First-principles data

compound  space group  theory  mean bond length at the P site for 7-fold coordination [Å]  mean bond length at the As site for 7-fold coordination [Å]
Mg2Y2Cu2As3P  Cm  DFT (r2SCAN)  2.737  2.698